Simulation summary

| Formula | Symmetry | Functional | Result |
|---|---|---|---|
| C5H4ClNO | Fdd2 | r2SCAN+rVV10 shifted to the HSE06 gap | onset of direct absorption at 1 per μm 4.31 eV; calculated onset above band gap 0.06 eV; onset of direct absorption at 10 per μm 4.40 eV; direct absorption at 589 nm 0.00 per μm; efficiency of an ideal solar cell 0.5 μm thick by direct absorption 0.0 % |
| Tl4SF2 | Cmcm | r2SCAN+rVV10 | electrons per atom (filled shells, Tl 6s) 1.7; band centre from the valence band top (filled shells, Tl 6s) -4.62 eV; electrons per atom (filled shells, Tl 6p) 0.8; band centre from the valence band top (filled shells, Tl 6p) -3.93 eV; electrons per atom (filled shells, S 3p) 4.6; band centre from the valence band top (filled shells, S 3p) -1.93 eV |